| Crystal | Symmetry | System | Method | Remark | Result |
|---|---|---|---|---|---|
| SnAg$_2$BaS$_4$ | I222 | -1.2% uniaxial deformation along [010] | MACE-MPA-0 (machine-learned potential) | - | lowest zone-center optical phonon frequency (negative if imaginary) 43.53 cm^-1 |
| Na$_2$RbH$_3$ | Immm | - | r2SCAN | - | density of states effective mass for electrons 1.5 m0; effective DOS N$_c$ (T = 300 K) 4.5e+19 per cm³; gap to the next-higher conduction band 1.73 eV; m$_h$ 2.0 m0; m$_h$* (DOS) 2.7 m0; effective density of states in the valence band at room temperature 1.1e+20 per cm³ |
| CoBaRbH$_6$ | F$\bar{4}$3m | - | r2SCAN shifted to the HSE06 gap | - | lowest photon energy with direct absorption coefficient α$_{dir}$ ≥ 10 μm⁻¹ 5.97 eV; α$_{direct}$ at λ = 589 nm 0.00 per μm; maximum theoretical PV efficiency for a 0.5-micrometer-thick absorber (direct absorption only) 0.0 % |
| GaBa$_5$At$_5$ | C2/m | - | r2SCAN+rVV10 | - | EFG V$_{zz}$ (Ga) 2.23 ×10²¹ V/m²; EFG asymmetry (Ga) 0.39; modulus of the gallium nuclear quadrupole coupling e²Qq/h 9.22 MHz; highest nuclear quadrupole resonance frequency of gallium 4.73 MHz |
| Hf3Ta2Ga3 | P-31m | - | TM | - | DOS within ~0.4 eV of E$_F$ 0.540 states/eV per atom |
| MoWSe$_4$ | Cmm2 | Re$_{W}$ defect, at the chemical potential limit most favorable to the defect | r2SCAN+rVV10 with HSE06 band edges | - | formation energy E$_f$ of the defect with charge +1 for a Fermi level at the top of the valence band -0.12 eV; formation energy E$_f$ of the defect with charge 0 for a Fermi level at the top of the valence band 0.89 eV; formation energy E$_f$ of the defect with charge -1 for a Fermi level at the top of the valence band 2.22 eV |
| CuBa$_2$F$_6$ | Cmce | calculated at 300 K | r2SCAN | - | κ$_L$ 0.95 W/mK; lattice thermal conductivity κ$_l$ in the absence of isotopic disorder 0.95 W/mK; κ$_{ph}$ with boundary scattering for 100 nm grains 0.89 W/mK; lattice thermal diffusivity 0.39 mm²/s; isochoric heat capacity per unit volume 2.46 MJ/(m³ K); mode-heat-capacity-weighted average anharmonic linewidth as a percentage of frequency 7.8 |
| Cs$_4$UO$_{10}$P$_2$ | P4$_2$/nmc | - | r2SCAN | - | P–O nearest-neighbor distance 1.52 angstrom; U–O nearest-neighbor distance 1.82 angstrom; Cs–O nearest-neighbor distance 2.94 angstrom |
| triclinic Al$_{11}$Mn$_4$ | - | - | PBEsol | - | bulk elastic modulus 135 GPa |
| InBiS$_3$ | Pnma | Mg$_{In}$ defect | r2SCAN+rVV10 with HSE06 band edges | - | (+1/-1) charge transition level above the VBM 0.51 eV; (+1/-1) charge transition level below the CBM 1.67 eV |
| ScHf3Ge4 | Pm | - | r2SCAN | - | nearest-neighbour spacing d(Ge–Ge) 2.65 angstrom; Sc–Ge nearest-neighbor distance 2.69 angstrom; Hf–Ge nearest-neighbor distance 2.71 angstrom |
| tetragonal Cr$_5$B$_3$(001) on a tetragonal YSi$_2$(001) substrate | - | - | r2SCAN+rVV10 | - | W$_{sep}$ 5.55 J m⁻²; d$_{min}$ (film–substrate) 2.42 angstrom; junction contact potential -0.233 eV |
| AlZn$_2$AgTe$_4$ | I$\bar{4}$2m | Al$_{Zn}$ defect, at the chemical potential limit most favorable to the defect | r2SCAN+rVV10 with HSE06 band edges | - | E$_{form}$ (E$_F$ at midgap) 0.54 eV |
| Cs$_2$LiCmAt$_6$ | Fm$\bar{3}$m | - | r2SCAN+rVV10 shifted to the HSE06 gap | - | lowest photon energy with direct absorption coefficient α$_{dir}$ ≥ 10 μm⁻¹ 4.53 eV; α$_{direct}$ at λ = 589 nm 0.00 per μm; maximum theoretical PV efficiency for a 0.5-micrometer-thick absorber (direct absorption only) 0.9 % |
| Ga$_{0.369}$In$_{0.631}$P | F$\bar{4}$3m | random solid solution | HSE06 | - | L-valley energy gap measured from the VBM 2.25 eV |
| MgCaK$_2$Sb$_2$ | P$\bar{4}$m2 | - | r2SCAN+rVV10 | - | m$_n$* parallel to the (001) plane 0.19 m0; m$_e$* along c 0.29 m0 |
| Tl$_2$GeO$_3$ | Cmc2$_1$ | - | r2SCAN+rVV10 | - | highest lattice vibrational frequency 856 cm^-1; maximum longitudinal phonon frequency at the Gamma point 856 cm^-1; centroid of the phonon DOS 270 cm^-1; Debye characteristic temperature from the first moment of the phonon spectrum 518 K; maximum phonon gap 168 cm^-1; zero-point vibrational energy (ZPVE) 50.2 meV/atom |
| 1T-NbTe$_2$ | - | Zr$_{Nb}$ defect, sublattice concentration 1/9 | HSE06+D3(BJ) | - | DOS within ~0.4 eV of E$_F$ 0.493 states/eV per atom |
| Ti2Zn3Ga | Pmm2 | - | r2SCAN | - | real part of the relative permittivity at 633 nm 1.3; imaginary relative permittivity (2nk) at 633 nm 15 |
| C$_{14}$H$_{18}$O$_{12}$S$_2$Zn | P$\bar{1}$ | - | r2SCAN+rVV10 | - | distance to the convex hull 162 meV/atom; cohesive energy per atom 4.71 eV per atom; mass per unit volume 1.97 g/cc |
| PtNiMo$_2$Ti$_8$ | I4/mmm | - | EAM (force field) | doubtful: the cell is unstable against strain in DFT | G$_{VRH}$ 46.61 GPa; VRH Young's modulus 125.8 GPa; Voigt-Reuss-Hill Poisson ratio ν$_{VRH}$ 0.349; polycrystalline longitudinal sound velocity 5.373 km s⁻¹; S-wave velocity of the polycrystalline material 2.587 km s⁻¹; θ$_D$ from elastic constants 340.4 K |
| Ag$_2$Sr$_5$O$_8$ | Immm | temperature: 300 | r2SCAN | - | largest eigenvalue of κ$_{lat}$ (r2SCAN, phonon BTE, T = 300 K) 5.35 W/mK; isotopically pure average lattice thermal conductivity at room temperature (r2SCAN, BTE) 3.32 W/mK; relative weight of four-phonon processes in the scattering of heat-conducting phonons at room temperature (r2SCAN Boltzmann transport) 17.3 %; Λ$_{50}$ at room temperature (phonon BTE, r2SCAN) 8.3 nm; lattice contribution to the thermal conductivity along a at room temperature (Boltzmann transport, r2SCAN functional) 5.35 W/mK; b-axis lattice thermal conductivity at room temperature from the Boltzmann transport equation with r2SCAN 2.76 W/mK |
| Au$_2$SrLi$_2$Sb$_2$ | R$\bar{3}$m | - | r2SCAN | - | V/N 23.2 A^3/atom |
| HgCdSeTe | Pmm2 | - | r2SCAN | doubtful: the gap is so narrow that the bands may be crossed or inverted | computed minimum direct band gap 0.099 eV |
| Sc$_4$AsSe$_3$ | I4/mmm | - | r2SCAN | - | V/N 20.4 A^3/atom |
| Mo$_2$TaN | C2/m | using the TaV$_2$N cell parameters | HSE06 | without LO-TO splitting | highest phonon wavenumber at q = 0 (without LO–TO splitting) 866 cm^-1 |
| GaCaAs | Pnma | - | r2SCAN | - | centre of gravity of the occupied As 4p states with respect to the Fermi energy -3.06 eV |
| Ga$_2$Sr$_3$P$_4$ | Pnnm | n-type conduction | r2SCAN+SOC | The undoped crystal's own electrons and holes change the coefficient by 10 μV/K or more up to 10¹⁸ per cm³ at 900 K, and the second set's often at heavier doping and lower temperature too. Those values hang on the gap, and on giving electrons and holes the same relaxation time. r2SCAN usually makes a gap too narrow. HSE06 gives these bands a gap of 1.20 eV | maximum power factor divided by relaxation time at room temperature 11 ×10¹⁰ W/(m K² s); maximum power factor divided by relaxation time at 600 K 24 ×10¹⁰ W/(m K² s); maximum power factor divided by relaxation time at 900 K 35 ×10¹⁰ W/(m K² s) |
| RuPbAg$_2$Br$_8$ | P2/m | - | r2SCAN+rVV10 | - | modulus of the ruthenium nuclear quadrupole coupling e²Qq/h 103 MHz; highest nuclear quadrupole resonance frequency of ruthenium 29.1 MHz |
| Ba$_3$NF$_3$ | P2$_1$/m | N$_{F}$ defect, site multiplicity 2, Wyckoff letter e, coordinates 0.01 0.25 0.11 | r2SCAN with HSE06 band edges | further charges may be stable | zero-phonon line energy E$_{ZPL}$ for capture of an electron by the defect with charge -1 1.28 eV |
| MnAg$_2$SiS$_4$ | I$\bar{4}$2m | - | r2SCAN | - | ratio of bulk modulus to shear modulus 3.75; longitudinal sound velocity 4.60 km s⁻¹; transverse acoustic velocity 2.04 km s⁻¹; average sound velocity 2.30 km s⁻¹; Debye temperature T$_D$ 247 K; minimal lattice thermal conductivity (k$_{min}$) 0.63 W/mK |
| RhNiCo | Imm2 | - | r2SCAN+SOC | - | Co orbital magnetic moment (spin quantization axis along c) 0.088 μB; Ni orbital magnetic moment (spin quantization axis along c) 0.059 μB; μ$_{orb}$ of Co (spins ∥ b) 0.084 μB; μ$_{orb}$ of Ni (spins ∥ b) 0.052 μB |